First-principles data

With r²SCAN, we obtain for Ba$_{2}$InO$_{6}$W (No. 225) a unit cell volume (40 atoms) of 566.8 Å³. With r²SCAN, we obtain for BaIr4Ge6 (I-42m) a conventional cell volume (Z = 2) of 409.0 Å³ and a volume per atom of 18.59 Å³. With GGA-PBEsol, we obtain for HfN$_{4}$NbZr$_{2}$ (No. 156) a cell volume V (8 atoms) of 90.63 Å³. With GGA-PBEsol, we obtain for BaRh2Ge2 (I4/mmm) a unit cell volume of 204.4 Å³ and a number of atoms in the cell of 10. Calculations on Cd$_{3}$S$_{2}$Se$_{2}$Sn (No. 65) with r²SCAN yield a volume of the conventional unit cell of 362.6 Å³, a number of atoms in the cell of 16 and a volume per atom of 22.66 Å³. With CHGNet 0.3.0 (machine-learned potential), we obtain for O$_{4}$TiW (No. 65) (remark: doubtful: it relaxed to a cell whose proportions differ from the given one's by over 8%) a volume of the conventional unit cell of 138.7 Å³ and a number of atoms in the cell of 12. With r²SCAN, we obtain for 2H-barium nickel trioxide (P6_3/mmc) a unit cell volume of 132.1 Å³ and a number of formula units Z of 2. With GGA-PBEsol, we obtain for Hg$_{3}$SSe$_{4}$Zn$_{2}$ (No. 160) a unit cell volume (hexagonal axes) of 766.9 Å³, a number of formula units Z of 3 and a volume per atom of 25.56 Å³. Calculations on Y2MgPd2 (P4/mbm) with GGA-PBE yield a unit cell volume (10 atoms) of 225.5 Å³. Calculations on β-GaInO$_{3}$ with SevenNet-0 (machine-learned potential) yield a conventional cell volume of 256.9 Å³, a number of atoms in the cell of 20 and a volume per atom of 12.85 Å³. Calculations on L10 AuPd (No. 123) with GGA-PBEsol yield a unit cell volume (Z = 1) of 31.54 Å³. With GGA-PBEsol, we obtain for CdZnS2 (R3m) a cell volume (hexagonal axes) of 261.9 Å³, a number of formula units Z of 3 and a volume per atom of 21.82 Å³. Calculations on AuCuGa$_{2}$La (No. 119) with PET-MAD-S 1.6 (machine-learned potential) yield a cell volume V of 194.0 Å³ and a number of formula units Z of 2. With HSE, we obtain for Lu$_{2}$O$_{5}$Zr (No. 63) a volume of the unit cell (Z = 4) of 479.4 Å³ and a volume per atom of 14.98 Å³. With MACE-MPA-0 (machine-learned potential), we obtain for CdAlInO4 (Imma) a unit-cell volume of 351.0 Å³ and a number of atoms in the cell of 28. Calculations on fcc Ag with GGA-PBE yield a unit-cell volume (4 atoms) of 71.34 Å³. With GGA-PBEsol, we obtain for BaO$_{6}$PdTe$_{2}$ (No. 15) a unit cell volume (40 atoms) of 713.5 Å³. With r2SCAN+U, we obtain for HfMoO$_{4}$ (No. 14) a unit cell volume of 286.8 Å³ and a number of atoms in the cell of 24. Calculations on CeLi$_{5}$Te$_{4}$ (No. 71) with r2SCAN+rVV10 yield a unit cell volume (20 atoms) of 546.8 Å³. With r2SCAN+D3(BJ)-ATM, we obtain for SrI2 (Pbca) a unit cell volume of 1001 Å³, a number of formula units Z of 8 and a volume per atom of 41.70 Å³. Calculations on Mg$_{2}$N$_{3}$Ti$_{4}$ (No. 166) with r²SCAN yield a conventional cell volume (hexagonal axes) of 348.3 Å³, a number of formula units Z of 3 and a volume per atom of 12.90 Å³. With r²SCAN, we obtain for Co$_{5}$IrNi$_{4}$ (No. 1) a volume of the conventional unit cell (Z = 1) of 110.9 Å³ and a volume per atom of 11.09 Å³. With r²SCAN, we obtain for GePb2C2Sn (I-4m2) a unit cell volume of 264.0 Å³, a number of formula units Z of 2 and a volume per atom of 22.00 Å³. Calculations on ZrNbCSi (R3m) with GGA-PBE yield a unit cell volume (hexagonal axes) of 181.9 Å³ and a number of atoms in the cell of 12. With r²SCAN, we obtain for CuLaOSb (No. 129) a volume of the unit cell (8 atoms) of 164.4 Å³. Calculations on Co$_{2}$Ga$_{2}$Zn (No. 127) with r²SCAN yield a conventional cell volume (10 atoms) of 129.1 Å³. Calculations on AsCs$_{2}$PZn$_{2}$ (No. 187) with TPSS yield a unit cell volume (6 atoms) of 177.4 Å³. Calculations on Ge$_{3}$PbSi (No. 44) with LDA yield a unit cell volume (Z = 4) of 501.4 Å³ and a volume per atom of 25.07 Å³. Calculations on Ca$_{2}$Ge$_{2}$InRh$_{5}$ (No. 127) with r²SCAN yield a unit-cell volume (20 atoms) of 342.0 Å³. With r²SCAN, we obtain for La5Al3 (I4/mcm) a unit-cell volume of 974.1 Å³ and a number of formula units Z of 4. Calculations on Co$_{3}$H$_{2}$ (No. 139) with GGA-PBE yield a volume of the conventional unit cell (Z = 2) of 76.00 Å³ and a volume per atom of 7.600 Å³. With r²SCAN, we obtain for CuMg$_{6}$Pd$_{5}$ (No. 71) a cell volume V of 375.6 Å³, a number of atoms in the cell of 24 and a volume per atom of 15.65 Å³.